{"formula": "CaCuSb", "sg": "#129", "xc": "PBEsol", "unit cell volume [Å³]": 132.7, "number of formula units Z": 2}
{"formula": "rock-salt lead telluride", "sg": "#225", "xc": "rev-vdW-DF2", "unit cell volume [Å³]": 287.7, "number of atoms in the cell": 8, "volume per atom [Å³]": 35.97}